DFT results

| compound | space group | theory | result |
|---|---|---|---|
| Mg4Ni6SiP | R-3m | r2SCAN meta-GGA | unit cell volume (hexagonal axes) 459.4 Å³; number of atoms in the cell 36 |
| BaPd3O4 | Pm-3n | r2SCAN meta-GGA | unit-cell volume (Z = 2) 213.1 Å³ |
| TaNb2VO10 | Pm | vdW-DF-C09 | cell volume V 188.0 Å³; number of atoms in the cell 14 |
| HfSnS3Te | P3m1 | SCAN+rVV10 | unit cell volume (Z = 1) 148.8 Å³ |